Q: What does the Boltzmann equation for a metal (on r²SCAN's electron-phonon coupling, with PBEsol's spin-orbit correction) give for CdSn<sub>2</sub>As<sub>2</sub> [R-3m]?
A: The electron λ<sub>mfp</sub> (300 K, r2SCAN, any SOC correction applied) is 8.7 nm, the phonon contribution to the electrical resistivity at room temperature is 23.47 uOhm cm, the r2SCAN square-wire resistivity ρ (w = 8 nm, T = 300 K, any SOC correction included) is 41.6 uOhm cm, the Drude relaxation time at room temperature (r2SCAN, with any spin-orbit correction) is 8.6 fs, the resistivity anisotropy ρ<sub>max</sub>/ρ<sub>min</sub> (r2SCAN, with any spin-orbit correction) is 1.33 and the ρ<sub>ph</sub>(300 K) along the best-conducting direction (r2SCAN, SOC-corrected where applicable) is 21.55 uOhm cm.

Task: estimate the HSE06 result for Mo9O26 [P2/c].
Answer: computed band gap 0.08 eV